Computed values

ZnNiFe4O8 in R3m was studied in r2SCAN+U, where its volume of the conventional unit cell (hexagonal axes, Z = 3) equals 452.8 Å³ and its volume per atom equals 10.78 Å³. Within HSE06 hybrid DFT, GeSiO4 in No. 216 is found to have a volume of the conventional unit cell of 448.3 Å³ and a number of atoms in the cell of 24. Within r2SCAN meta-GGA, SmMg3Tl2 in C2/m is found to have a volume of the conventional unit cell of 292.2 Å³ and a number of atoms in the cell of 12. Within r2SCAN meta-GGA, ScTi2Zn6 in No. 191 is found to have a volume of the conventional unit cell (Z = 1) of 140.7 Å³. Within r2SCAN meta-GGA, Rb3TiF7 in No. 127 is found to have a volume of the conventional unit cell of 387.9 Å³ and a number of formula units Z of 2. Within r2SCAN meta-GGA, Rh3PtSn4 in No. 6 is found to have a volume of the conventional unit cell of 152.3 Å³, a number of formula units Z of 1 and a volume per atom of 19.04 Å³. Within r2SCAN meta-GGA, ScPb2TaO6 in P4/mbm is found to have a volume of the conventional unit cell of 268.9 Å³, a number of formula units Z of 2 and a volume per atom of 13.45 Å³. Na2MnNpS4 in No. 10 was studied in r2SCAN meta-GGA, where its volume of the conventional unit cell (8 atoms) equals 171.4 Å³. TaZr2NbSi4 in Pmmm was studied in PET-MAD-S 1.6 (machine-learned potential), where its volume of the conventional unit cell equals 135.4 Å³ and its number of formula units Z equals 1. Sr3HfGe2O9 in No. 164 was studied in r2SCAN meta-GGA, where its volume of the conventional unit cell (Z = 1) equals 178.5 Å³. HfSnO4 in P-4m2 was studied in DFT (PBE), where its volume of the conventional unit cell equals 69.87 Å³ and its number of formula units Z equals 1. MnRuP2 in No. 11 was studied in PET-MAD-S 1.6 (machine-learned potential), where its volume of the conventional unit cell (8 atoms) equals 97.48 Å³ and its volume per atom equals 12.19 Å³.